First-principles data

[r²SCAN] AuPt3 (Pm-3m, No. 221): cell volume V (4 atoms) = 63.34 Å³
[r2SCAN+U] VSbF8 (P-1, No. 2): cell volume V (20 atoms) = 295.8 Å³, volume per atom = 14.79 Å³
[PW91] Li12HgAg3 (Pm-3m, No. 221): cell volume V (16 atoms) = 263.3 Å³
[r2SCAN+rVV10] Cd2HgTe2Se (Cmc21, No. 36): cell volume V = 781.4 Å³, number of formula units Z = 4
[r²SCAN] SnHfO4 (I41/amd, No. 141): cell volume V (Z = 4) = 311.7 Å³
[PET-OMAD-S (machine-learned potential)] In4Ag2Au3 (P3m1, No. 156): cell volume V (Z = 1) = 199.6 Å³
[GGA-PBEsol] CdAs (Pbca, No. 61): cell volume V = 374.7 Å³, number of atoms in the cell = 16, volume per atom = 23.42 Å³
[Stillinger-Weber (force field)] Zn5SSe4 (R3m, No. 160): cell volume V (hexagonal axes) = 666.3 Å³, number of formula units Z = 3, volume per atom = 22.21 Å³
[r2SCAN+rVV10] GeSn2N4 (I-42d, No. 122): cell volume V = 370.7 Å³, number of formula units Z = 4
[SOGGA] ZnCo2Hf2 (Immm, No. 71): cell volume V = 148.1 Å³, number of formula units Z = 2, volume per atom = 14.81 Å³
[GGA-PBEsol] MgGeZn3O5 (Imm2, No. 44): cell volume V (20 atoms) = 252.6 Å³, volume per atom = 12.63 Å³
[PW91] cubic lanthanum scandate: cell volume V (5 atoms) = 67.20 Å³
[GGA-PBEsol] RhIr2S8 (P-1, No. 2): cell volume V (11 atoms) = 177.8 Å³
[r2SCAN+D4] Fe2BP3O12 (P63/m, No. 176): cell volume V = 409.7 Å³, number of atoms in the cell = 36, volume per atom = 11.38 Å³
[r2SCAN+rVV10] Al3LiN2O2F12 (R-3m, No. 166): cell volume V (hexagonal axes) = 696.6 Å³, number of atoms in the cell = 60
[r²SCAN] L12 PtNi3 (Pm-3m, No. 221): cell volume V (4 atoms) = 47.59 Å³
[r2SCAN+rVV10] HoNaFr2Br6 (Fm-3m, No. 225): cell volume V (Z = 4) = 1416 Å³, volume per atom = 35.40 Å³
[r2SCAN+rVV10] IrScS3 (P-1, No. 2): cell volume V = 1278 Å³, number of atoms in the cell = 70, volume per atom = 18.25 Å³
[r²SCAN] AlSrNaTeO6 (F-43m, No. 216): cell volume V (Z = 4) = 444.8 Å³
[PBEsol+D3(BJ)-ATM] LuNbO4 (F-43m): cell volume V (Z = 4) = 729.5 Å³
[r2SCAN+rVV10] NbMo2TiTe4Se4 (Pm, No. 6): cell volume V (12 atoms) = 287.7 Å³
[r2SCAN+rVV10] PdGeSb2S6 (C2/m, No. 12): cell volume V = 1005 Å³, number of formula units Z = 4, volume per atom = 25.13 Å³
[GGA-PBEsol] Sc2Al3Ga (R-3m): cell volume V (hexagonal axes) = 314.2 Å³, number of atoms in the cell = 18, volume per atom = 17.46 Å³
[r²SCAN] Zr2Se3 (C2/c, No. 15): cell volume V = 462.6 Å³, number of formula units Z = 4, volume per atom = 23.13 Å³